DFT results

We ran DFT-HSE06 on orthorhombic Sm3TaO7 (space group Cmcm) (remark: 4f levels left out) and found that its calculated energy gap is 5.1 eV. When AgAlTe2(101) [I-42d] covered by HoMg(100) [Pm-3m] is calculated with r2SCAN+rVV10 (remark: this method failed a lab check: work of separation), the work per unit area to separate the interface into two free surfaces is 2.11 J m⁻². We ran SCAN on a neutral P-on-As antisite (site 1 of 3) in InAl5P3As3 (space group P3m1) (36-atom cell, from the pure elements) (remark: doubtful: it includes the strain energy of another functional's geometry) and found that its formation enthalpy is -0.3 eV. When Hf3Zr2In3 (space group Immm) is calculated with DFT (LDA) (remark: doubtful: it includes the strain energy of another functional's geometry), the formation enthalpy is -0.2 eV/atom. When monoclinic Ti2NbTe4 (space group C2/m) is calculated with DFT-PBEsol, the formation enthalpy is -0.6 eV/atom. When La2ZrAg (space group P4/mmm) is calculated with DFT-r2SCAN, the per-atom electron population of the occupied Ag(4d) states is 9.8 and the Ag 4d-band center vs. EF (occupied states) is -5.00 eV. We ran DFT-r2SCAN on orthorhombic Sr4CaMg3 (space group Pmmm) and found that its G is 8.4 GPa, its Young's modulus is 21.9 GPa, its Poisson's ratio is 0.30, its mass per unit volume is 2.41 g/cc, its modulus of hydrostatic compression is 17.9 GPa and its elastic anisotropy (universal index) is 4.1. We ran DFT-r2SCAN on Ga6AlSb3As4 (space group Imm2) and found that its V/N is 25 Å³ per atom. As measured, BaAmO3 (Pm-3m) has a formation enthalpy of -1544.6 kJ/mol (298.15 K). We ran DFT-r2SCAN on monoclinic barium americate (BaAmO3) (space group C2/c) and found that its formation enthalpy is -3.1 eV/atom. We ran DFT-r2SCAN on Nb4FeP (space group P4/mcc) and found that its free-carrier plasma frequency is 2.47 eV, its Fermi velocity vF (rms) is 2.15 ×10⁵ m/s, its product of electrical resistivity ρ and carrier mean free path λ is 19.3 ×10⁻¹⁶ Ω m², its minimum unscreened plasma frequency is 2.21 eV, its Drude plasma energy (maximum over directions) is 2.93 eV and its resistivity–mean free path product along the best axis is 14.7 ×10⁻¹⁶ Ω m². When CSi3 (space group Pmmn) is calculated with DFT (LDA), the formation enthalpy is 0.2 eV/atom. When monoclinic CsBaFe3F12 (space group C2/c) is calculated with r2SCAN+U, the E above hull is 2 meV per atom and the mass per unit volume is 4.09 g/cc.